| Compound | Symmetry | Case | Theory | Result |
|---|---|---|---|---|
| monoclinic CaSbF5 | Cc | - | r²SCAN with spin–orbit coupling | r²SCAN energy gap with spin-orbit interaction 5.13 eV |
| triclinic BiZn2VO6 | P-1 | N_{O}, 2i site, fractional coordinates 0.44, 0.62, 0.19, growth regime where this defect forms most readily | r²SCAN with HSE06 band edges | defect formation energy of the +1 charge state for EF at the valence band edge 2.71 eV; defect formation energy of the 0 charge state for EF at the valence band edge 3.36 eV; defect formation energy of the -1 charge state for EF at the valence band edge 4.63 eV |